Calculated properties

According to HSE06+D3, S2Te (R-3m) (-1% equibiaxial strain in (0001)) has a lowest optical phonon at the zone centre (negative if imaginary) of -66.94 cm⁻¹.